Calculated properties

Compound	Space group	Method	Remark	Result
vanadium tungsten silicide VW4Si3	I4/mcm, no. 140	MACE-MPA-0 (machine-learned potential)	-	GH 106.9 GPa; Young's modulus (Voigt–Reuss–Hill average) 285.9 GPa; C11 464.1 GPa; C12 234.3 GPa; C13 204.9 GPa; C33 430.1 GPa
bismuth selenide Bi8Se3	R-3m, no. 166	r²SCAN+rVV10	-	crystallographic density Dx 8.87 g cm⁻³; energy above the lowest-energy combination of other phases 7 meV atom⁻¹; crystal binding energy relative to isolated atoms 2.76 eV/atom; DOS(EF) 0.06 per eV per atom
melt-quenched amorphous silicon boron oxide (B/(Si+B) = 0.06)	-	r²SCAN+rVV10	a learned potential made the glass; this method failed its lab check; its conductivities tend to be low	harmonic (Allen-Feldman) thermal conductivity at 600 K 1.15 W/m-K
BaP4Te2	Pnma, no. 62	r²SCAN+rVV10	-	upper limit of the phonon spectrum 497 cm^-1; centroid of the phonon DOS 207 cm^-1; Debye temperature θD from the average phonon frequency 398 K; width of the widest forbidden frequency range between phonon bands 92 cm^-1; phonon zero-point energy EZP 38.6 meV atom⁻¹; constant-volume specific heat capacity at 298 K 0.302 J g⁻¹ K⁻¹